Calculated properties

monoclinic Hf3Cu2Zn4 (C2/m, No. 12) | r²SCAN | spectral width of the hyperbolic regime 0.00 eV | average interband contribution to Im(ε) in the 800–2500 nm range 21
monoclinic Fr2AmB2O7 (C2/c, No. 15) | r²SCAN | volume per atom 17.9 Å³ per atom
(20-3) monoclinic Ta5Nb4Ni28 surface (C2/m, No. 12), no spin | r²SCAN | work function φ 4.35 eV
monoclinic CuPO4 (C2/c, No. 15) | r²SCAN | electronic dielectric permittivity ε_el (r2SCAN meta-GGA) 5.57